{"compound": "La3CuSnSe7", "space_group": "No. 173", "system": "p-type conduction", "method": "r²SCAN+SOC", "thermoelectric power (TEP) at 300 K with doping of 1e+18 per cubic centimetre [uV/K]": 537, "thermoelectric power (TEP) at 300 K with doping of 1e+19 per cubic centimetre [uV/K]": 342, "thermoelectric power (TEP) at 300 K with doping of 1e+20 per cubic centimetre [uV/K]": 169, "thermoelectric power (TEP) at 300 K with doping of 1e+21 per cubic centimetre [uV/K]": 41}
{"compound": "TiNb2SiGe5", "space_group": "No. 5", "method": "PET-OMat-S (machine-learned potential)", "atomic volume [Å³/atom]": 16.1}
{"compound": "Sr2LaGaO5", "space_group": "No. 69", "system": "F-on-O substitution, Wyck. 8e, frac. coords [0.25, 0.25, 0]", "method": "r²SCAN with HSE06 band edges", "remark": "further charges may be stable", "E(+1/-1) - E_VBM [eV]": 4.12, "E_CBM - E(+1/-1) [eV]": 0.87}
{"compound": "RbSb3Se5", "space_group": "No. 62", "method": "r²SCAN+rVV10", "nearest-neighbour bond length d(Sb–Se) [angstrom]": 2.68, "nearest-neighbour bond length d(Rb–Se) [angstrom]": 3.45}
{"compound": "HgGe2I4", "space_group": "No. 166", "method": "r²SCAN+rVV10", "valence-band separation Ev1 − Ev2 [eV]": 0.18}
{"compound": "2H-tungsten diselenide", "system": "La-on-W substitution", "method": "DD-RSH-CAM", "remark": "further charges may be stable", "E(0/-1) - E_VBM [eV]": 0.46, "E_CBM - E(0/-1) [eV]": 1.06, "E(-1/-2) - E_VBM [eV]": 0.92, "E_CBM - E(-1/-2) [eV]": 0.59}
{"compound": "YAuGe", "space_group": "P63mc", "system": "(0001) surface, ending in Au over Ge", "method": "r2SCAN meta-GGA", "work function [eV]": 5.01}
{"compound": "HgGe2S4", "space_group": "No. 87", "method": "r²SCAN+rVV10", "electric field gradient (EFG) Vzz at germanium nuclei [×10²¹ V/m²]": -1.97, "asymmetry parameter η of the Ge EFG tensor": 0.00, "Ge quadrupolar coupling constant CQ (absolute value) [MHz]": 9.35, "highest-frequency Ge NQR line [MHz]": 1.56, "electric field gradient (EFG) Vzz at sulfur nuclei [×10²¹ V/m²]": -16.7, "asymmetry parameter η of the S EFG tensor": 0.57}